compound	space group	method	abs. cross section per particle volume (small sphere in water, 400–700 nm) [μm²/μm³]	abs. cross section per particle volume (small sphere in water, 700–1350 nm) [μm²/μm³]
Ba₂Pd₃GaSn₄	P4̄m2	r²SCAN	27	5.7
GdIr₂Si₂	P4/nmm	r²SCAN	17	6.3
AgBi₂PtO₆	R3	r²SCAN	9.1	5.3
Ta₅As₄	I4/m	r²SCAN	14	5.0
Pt4BiP	C2/m	r²SCAN	13	4.1
YScRuPd	F4̄3m	r²SCAN	22	5.3
Mg₃Ag₄Al₂	C2/m	r²SCAN	10	4.4
Pd₈Ga₂B	C2/m	r²SCAN	20	5.4
Y₂Ag₇	Cmcm	r²SCAN	27	5.2
BaIr₄Ge₆	I4̄2m	r²SCAN	8.1	3.5
Ca₂Pd₃P₃	Immm	r²SCAN	18	9.5
Sc₃RhIr₂Sn₃	P6̄2m	r²SCAN	9.7	5.6
Ti₈Zn	I4/mmm	r²SCAN	14	4.6
SrPdAgZn	R3m	r²SCAN	34	6.4
In3Sb	P63/mmc	r2SCAN+rVV10	4.8	1.5
Hf₆Sn₂As	P6̄2m	r²SCAN	16	4.0